Simulation summary

LDA gives HgIn₂O₄ (Fd3̄m) a unit cell volume of 777.7 Å³, a number of atoms in the cell of 56 and a volume per atom of 13.89 Å³. r2SCAN gives SrGe(BO₃)₂ (R3̄) a unit-cell volume (hexagonal axes, Z = 3) of 324.6 Å³. PBE gives Na₂Bi₂S₃Te (Cm) a volume of the conventional unit cell (16 atoms) of 426.5 Å³ and a volume per atom of 26.66 Å³. HSE06 predicts that Cu6TaNbS8 (P-4m2) has a conventional cell volume of 345.4 Å³ and a number of formula units Z of 1. PBEsol gives BAl₂P₂As (Imm2) a unit cell volume (12 atoms) of 216.6 Å³. PBE+U gives Sr₂CoBi₂O₆ (Cmmm) a unit cell volume (Z = 4) of 693.9 Å³ and a volume per atom of 15.77 Å³. PBEsol gives MgCu2Zn4 (I4/mmm) a cell volume (Z = 2) of 196.5 Å³. PBEsol predicts that SrZnAl2As (P3m1) has a unit-cell volume of 114.1 Å³ and a number of atoms in the cell of 5. LDA predicts that Pt₂Pd₃Ge₂Sn₃ (P3m1) has a unit cell volume (10 atoms) of 193.9 Å³. PBEsol predicts that SrCu₂S₂ (P3̄m1) has a volume of the unit cell of 89.51 Å³ and a number of formula units Z of 1. PBEsol gives ZrSnO₄ (Pmmm) a cell volume (Z = 2) of 150.1 Å³. HSE06+D3 predicts that magnesium tetraboride (Pnma) has a volume of the conventional unit cell (20 atoms) of 171.4 Å³ and a volume per atom of 8.570 Å³. r2SCAN+rVV10 gives Pb₂PO₃F₃ (Cc) a cell volume of 522.4 Å³ and a number of formula units Z of 4. HSEsol predicts that KMgBO₃ (P2₁3) has a volume of the conventional unit cell (24 atoms) of 310.1 Å³. MACE-MPA-0 (machine-learned potential) gives potassium lutetium sulfide (R3̄m) a conventional cell volume (hexagonal axes, Z = 3) of 301.1 Å³. HSE06 predicts that HgZn₃Te₃S (Cm) has a volume of the unit cell of 449.4 Å³ and a number of atoms in the cell of 16. r2SCAN predicts that Zr8Ge8Sb2AsTe5 (Cmm2) has a unit cell volume of 1024 Å³ and a number of atoms in the cell of 48. PET-OMat-S (machine-learned potential) gives OsGa (Pm3̄m) a cell volume V of 28.40 Å³, a number of atoms in the cell of 2 and a volume per atom of 14.20 Å³. r2SCAN+rVV10 predicts that MgNi₂Al (P4/mmm) has a volume of the conventional unit cell of 50.50 Å³ and a number of formula units Z of 1. r2SCAN gives Sc3In5 (Cmmm) a unit cell volume (16 atoms) of 360.0 Å³. r2SCAN+rVV10 gives Mg₂SnSe₄ (Pnma) a conventional cell volume of 698.9 Å³, a number of formula units Z of 4 and a volume per atom of 24.96 Å³. r2SCAN+rVV10 predicts that ZnWS₄ (C2/c) has a unit cell volume (24 atoms) of 520.0 Å³. vdW-DF2 predicts that Ti₂NbMoCo₄Al₄ (Cm) has a conventional cell volume (Z = 2) of 346.5 Å³ and a volume per atom of 14.44 Å³. r2SCAN predicts that Ir₇Al (P4/mmm) has a unit cell volume of 113.1 Å³, a number of atoms in the cell of 8 and a volume per atom of 14.14 Å³.